First-principles data

formula & symmetry & theory & result \\
\hline
CaPdAu & Imma & DFT-r2SCAN & nearest-neighbour Pd–Au distance 2.76 Å; nearest-neighbour Ca–Pd distance 3.21 Å \\
Pu$_6$P$_5$Cl & C2/m & DFT-r2SCAN & nearest-neighbour Pu–P distance 2.80 Å; nearest-neighbour Pu–Cl distance 2.93 Å \\
NiPd & R$\bar{3}$m & DFT-r2SCAN & nearest-neighbour Ni–Pd distance 2.62 Å \\
PaPd6In & P4/mmm & DFT-r2SCAN & nearest-neighbour Pa–Pd distance 2.85 Å; shortest Pd–Pd bond length 2.85 Å; nearest-neighbour Pd–In distance 2.88 Å \\
Sc$_4$RhAl$_{12}$ & Im$\bar{3}$m & DFT-r2SCAN & nearest-neighbour Rh–Al distance 2.39 Å; shortest Al–Al bond length 2.75 Å; nearest-neighbour Sc–Al distance 2.95 Å \\
BaSrZn$_4$ & Imm2 & DFT-r2SCAN & shortest Zn–Zn bond length 2.72 Å; nearest-neighbour Sr–Zn distance 3.23 Å; nearest-neighbour Ba–Zn distance 3.29 Å \\
MoNi12Zn3 & P4/mmm & DFT-r2SCAN & nearest-neighbour Ni–Zn distance 2.48 Å; shortest Ni–Ni bond length 2.50 Å; nearest-neighbour Mo–Ni distance 2.51 Å \\
NiRh3 & Pmmm & DFT-r2SCAN & shortest Rh–Rh bond length 2.58 Å; nearest-neighbour Ni–Rh distance 2.62 Å \\
YMgScS$_4$ & Imma & DFT-r2SCAN & nearest-neighbour Mg–S distance 2.46 Å; nearest-neighbour Sc–S distance 2.59 Å; nearest-neighbour Y–S distance 2.71 Å \\
ReSbOF$_9$ & P2$_1$/c & r2SCAN+rVV10 & nearest-neighbour Re–O distance 1.64 Å; nearest-neighbour Re–F distance 1.83 Å; nearest-neighbour Sb–F distance 1.86 Å \\
RbNaN$_4$ & I4$_1$/amd & DFT-r2SCAN & shortest N–N bond length 1.17 Å; nearest-neighbour Na–N distance 2.41 Å; nearest-neighbour Rb–N distance 3.05 Å \\
C13H17ClN4O4 & P21 & r2SCAN+rVV10 & nearest-neighbour H–O distance 0.97 Å; nearest-neighbour C–H distance 1.08 Å; nearest-neighbour C–O distance 1.22 Å; nearest-neighbour C–N distance 1.33 Å; shortest N–N bond length 1.36 Å; shortest C–C bond length 1.37 Å \\